DFT results

We ran DFT (r2SCAN) on tetragonal PPt5Sn [P4/mmm] and found that its magnetic moment per formula unit is 0.00 μB.
When orthorhombic CdNa2Sb2Yb [Pmc21] is calculated with r²SCAN+rVV10, the net magnetic moment is 0.00 μB/formula unit.
When UPdGe [P-62m] is calculated with BEEF-vdW (remark: another spin order may be lower), the magnetic moment is 2.68 μB/formula unit.
We ran r²SCAN+rVV10 on monoclinic Al2C4O6 [C2/m] and found that its magnetic moment per formula unit is 0.00 μB.
When monoclinic Cl4MgV [P2/m] is calculated with r²SCAN+U+rVV10, the magnetic moment is 0.00 μB per formula unit.
When monoclinic As6HgSi3Zn2 [C2] is calculated with DFT (r2SCAN), the magnetic moment is 0.00 μB/formula unit.
We ran HISS on TiMoS3Te [P3m1] and found that its net magnetic moment is 0.03 μB/formula unit.
When trigonal Ga3N5Sc2 [P3m1] is calculated with DFT (r2SCAN), the magnetic moment per formula unit is 0.00 μB.
When orthorhombic AlAsSZn [Pmn21] is calculated with r²SCAN+rVV10, the total spin moment per formula unit is 0.00 μB.
We ran DFT (r2SCAN) on YUBi2 [P4/mmm] (remark: another spin order may be lower) and found that its total magnetic moment is 2.94 μB per formula unit.
We ran rVV10 on L21 AlCo2Ti and found that its magnetic moment is 1.0 μB/formula unit.
We ran DFT (r2SCAN) on RuIr4 [I4/m] and found that its total magnetic moment is 0.00 μB per formula unit.
We ran DFT-PBEsol on tetragonal AgAs2CaCo [I-4m2] (remark: not the ground state) and found that its total magnetic moment is 0.93 μB per formula unit.
We ran DFT (r2SCAN) on rhombohedral Li4MgP2 [R-3m] and found that its M_tot per f.u. is 0.00 μB.
We ran r²SCAN+rVV10 on Lu2O3 [Ia-3] and found that its magnetic moment is 0.00 μB/formula unit.
When triclinic Cl3Cr7Se9 [P1] is calculated with DFT (r2SCAN), the total magnetic moment is 21.00 μB/formula unit.
When trigonal CoIO6Rh [P-31c] is calculated with DFT (r2SCAN), the net moment per formula unit is 0.00 μB.
We ran hybrid DFT (HSE06) on TlGaTe2 [I4/mcm] and found that its total spin moment is 0.00 μB per formula unit.
We ran DFT (r2SCAN) on cotunnite-type titanium dioxide [Pnma] and found that its magnetic moment is 0.00 μB/formula unit.
When TlAgCd2Se4 [I-4] is calculated with DFT (r2SCAN), the total magnetic moment is 0.00 μB per formula unit.
When monoclinic Cu3SiTe [P2/c] is calculated with DFT (r2SCAN), the total spin moment per formula unit is 0.00 μB.
When rhombohedral As3Cd3GeHg3RbS12 [R3] is calculated with r²SCAN+rVV10, the total magnetic moment is 0.00 μB/formula unit.
When orthorhombic CrMo2NbO10 [Pmn21] is calculated with r²SCAN+U, the total magnetic moment is 0.00 μB/formula unit.
When orthorhombic Ga8Ho3Rh3 [Immm] is calculated with DFT (r2SCAN) (remark: 4f moments left out), the total magnetic moment is 0.00 μB/formula unit.